| crystal | space group | system | method | result |
|---|---|---|---|---|
| tetragonal GeRhRuTa | I-4m2, tetragonal | - | r2SCAN | colour parameter L* 78; colour parameter a* 1; b* value 0.00; CIELAB chroma C* 1 |
| rhombohedral Dy3Rb3S8U | R-3m, rhombohedral | - | r2SCAN+rVV10 | electric field gradient (EFG) Vzz at rubidium nuclei -6.19 ×10²¹ V/m²; EFG asymmetry parameter η at the Rb site 0.48; Rb NQCC (absolute value) 20.0 MHz; highest-frequency Rb NQR line 10.4 MHz |
| rock-salt SbY | - | - | r2SCAN+rVV10 | unscreened Drude plasma energy 2.23 eV; lowest plasmon energy 15.01 eV; solar absorptance of an opaque sample 60 %; VLT (10 nm film) 35 %; mean imaginary part of the interband dielectric function from 800 to 2500 nm 8.2 |
| monoclinic CoMoRh | P2_1/m, monoclinic | - | HSE06 | DOS within ~0.2 eV of EF 0.608 states/eV per atom |
| monoclinic F2O4SeSr2 | C2/c, monoclinic | holes | HSE06 with spin–orbit coupling | Seebeck coefficient at 900 K and a carrier concentration of 1e+18 cm⁻³ 758 uV/K; Seebeck coefficient at 900 K and a carrier concentration of 1e+19 cm⁻³ 559 uV/K; Seebeck coefficient at 900 K and a carrier concentration of 1e+20 cm⁻³ 361 uV/K; Seebeck coefficient at 900 K and a carrier concentration of 1e+21 cm⁻³ 163 uV/K |
| monoclinic Ca2CuO6Ru | C2, monoclinic | - | r2SCAN | magnetic moment per atom 0.10 μ_B/atom |
| tetragonal Co2RhZr3 | P4/mmm, tetragonal | - | r2SCAN | interband ε2 at 0.5 eV 63; interband ε2 at 0.75 eV 43; interband ε2 at 1 eV 27; interband ε2 at 1.25 eV 18; interband ε2 at 1.5 eV 17; interband ε2 at 2 eV 16 |
| monoclinic CaO12P3V2 | C2, monoclinic | - | r2SCAN+U | hull distance 1 meV/atom; crystal density 3.12 g cm⁻³ |